Calculated properties

| Crystal | Symmetry | System | Theory | Result |
|---|---|---|---|---|
| RbInH$_2$ | Cmcm | - | r²SCAN | mean Bader charge on rubidium atoms 0.81 e; mean Bader charge on indium atoms 0.23 e; mean Bader charge on hydrogen atoms -0.52 e |
| Bi$_2$MgCoO$_6$ | P2$_1$/c | - | r2SCAN+U | Bi atomic magnetic moment μ(Bi) 0.03 μ_B; Co atomic magnetic moment μ(Co) 0.14 μ_B |
| Zr$_2$SnTiTe$_8$ | C2/m | +1.5% equibiaxial strain in (001) | r2SCAN+D3(BJ) | DOS near E$_F$ (about ±0.4 eV) 0.374 states/eV per atom; elastic strain energy 2.586 meV per atom; average in-plane stress (tensile positive) 0.980 GPa |
| AcMg2NbN4 | Pmn21 | - | r2SCAN shifted to the HSE06 gap | direct absorption edge (α = 1 μm⁻¹) 4.00 eV; calculated absorption onset relative to the band gap 0.96 eV; direct absorption edge (α = 10 μm⁻¹) 4.26 eV; absorption coefficient at 589 nm from direct transitions 0.00 per μm; limiting efficiency of a 0.5-micrometre-thick solar cell based on the direct absorption spectrum 0.4 % |
| I-42d SiO2(001) on I-4 ZnAl2Se4(100) | - | - | r2SCAN+rVV10 | minimum atom–atom distance between film and substrate 1.72 Å |
| Hf$_6$CO | P$\bar{3}$1c | - | r2SCAN with the coupling to phonons | linear specific heat coefficient at the r2SCAN level 4.04 mJ/(mol K²) |
| Sr$_2$LaInSe$_4$ | P2/m | - | r2SCAN+rVV10 | convex hull distance ΔE$_{hull}$ 109 meV per atom; atomization energy per atom 4.61 eV/atom; D$_{calc}$ 5.08 g/cm³ |
| PaI$_3$Br | C2/m | - | r2SCAN+rVV10 | E$_{form}$ -1.22 eV/atom |
| Ba$_4$Ru$_2$WO$_{12}$ | R3m | - | r²SCAN | effective density of states for holes at T = 300 K 2.2e+20 per cm³; energy separation to the next valence band of the same spin 0.15 eV; absolute energy difference between the majority- and minority-spin VBMs 0.47 eV |
| HfZrMoNi | F$\bar{4}$3m | - | r²SCAN | number of 5d electrons per hafnium atom in filled states 3.0; occupied Hf 5d band center relative to the Fermi level -2.07 eV; number of 4d electrons per zirconium atom in filled states 3.0; occupied Zr 4d band center relative to the Fermi level -2.12 eV; number of 4d electrons per molybdenum atom in filled states 5.6; occupied Mo 4d band center relative to the Fermi level -1.53 eV |
| Zn$_2$TiGeN$_4$ | Pc | gap: HSE06, wavelength: 589, thickness: 500 | r²SCAN | calculated Kane energy E$_P$ of the lowest direct interband transition 0.03 eV |
| Zn$_2$NH | R$\bar{3}$m | - | r²SCAN | DOS near E$_F$ (about ±0.2 eV) 0.116 states/eV per atom |